SrCa2In2Ge (Cmcm, orthorhombic) | r2SCAN, for the best-conducting or the mean polarisation | energy of the lowest plasmon for the best-conducting or the mean polarisation: 11.41 eV
ordered Al0.5Ga0.5N (P3m1, trigonal) | GGA-PBEsol (remark: doubtful: it includes the strain energy of another functional's geometry) | formation energy: -0.98 eV per atom